## Si₁₁C₁₃ (P6₃cm)
HSE results
calculated energy band gap: 3.0 eV

## Mg₂CdZnSe₄ (Cm), (001) biaxial strain, ε∥ = +1.6%, ε⊥ = 0
DFT-LDA results
calculated energy band gap: 1.3 eV

## Pt₁₆Sn₁₆S₁₅ (R3)
HSE results
calculated energy band gap: 0.9 eV

## AlBN2 (R3m), -0.8% uniaxial strain along [0001]
HSE results
calculated energy band gap: 4.6 eV

## MgPb₃S₂Se₂ (R3m), (112̄0) surface, 6.2-Å-thick slab
r²SCAN results
calculated energy band gap: 0.9 eV

## NbTi₃Sb₂P₂ (P3m1), +3% strain along [0001], no Poisson relaxation
r²SCAN results
calculated energy band gap: 0.0 eV

## Pt₃GeSe₅ (Pnma)
r2SCAN+rVV10 results
calculated energy band gap: 0.0 eV

## PmTeCl (P4/nmm)
HSE results
remark: 4f levels left out
calculated energy band gap: 1.0 eV

## Ba₂CdO₃ (Immm)
MN12-SX results
calculated energy band gap: 3.2 eV

## CdGeAs2 (Pna21)
HSE results
calculated energy band gap: 0.6 eV
observed: CdGeAs2 (phase not stated): band gap 0.53 eV (crystalline state, from electrical measurements)

## ZnGa₃ON₃ (P1)
HSE results
calculated energy band gap: 0.8 eV

## LaYAl₂O₆ (P4/mmm), 2/2 SL
evGW0@r2SCAN results
calculated energy band gap: 5.0 eV

## SrMgPd₄Sb₂ (R3̄m)
r²SCAN results
calculated energy band gap: 0.0 eV

## Gd₂HfN₂S₂ (I4/mmm)
HSE results
calculated energy band gap: 1.6 eV

## CuZn₂AlTe₄ (I4̄2m)
r2SCAN+rVV10 results
calculated energy band gap: 1.7 eV

## HfPdZnIn (F4̄3m)
r²SCAN results
calculated energy band gap: 0.0 eV

## NaAg₃ZrTe₄ (P4̄3m)
r2SCAN+rVV10 results
calculated energy band gap: 1.8 eV

## Pb₄SnTe₅ (R3̄m), (0001) in-plane biaxial strain of -2%
GGA-PBEsol results
remark: doubtful: the gap is so narrow that the bands may be crossed or inverted
calculated energy band gap: 0.1 eV
observed: Pb0.8Sn0.2Te (alloy, Fm-3m): band gap 0.21 eV (300 K, p-type, electrolyte contact, near-surface region, capacitance-voltage extrapolation)

## AlW₄ (I4/m)
HSE results
calculated energy band gap: 0.0 eV

## indium sesquitelluride (In₂Te₃) (Imm2)
HSE03 results
calculated energy band gap: 0.8 eV
observed: In2Te3 (sphalerite, high-temperature, F-43m): band gap 1.0 eV (298 K, approximate)

## PbMgTeO₆ (P3̄1c)
HSE results
calculated energy band gap: 2.9 eV

## HgZrSe2 (R-3m)
HSE results
calculated energy band gap: 0.6 eV

## La4TeSe3S2 (Pm)
HSE06+D3(BJ) results
calculated energy band gap: 2.0 eV

## PrZnSbO (P4/nmm)
DD-r2SCANH results
remark: 4f levels left out
calculated energy band gap: 0.8 eV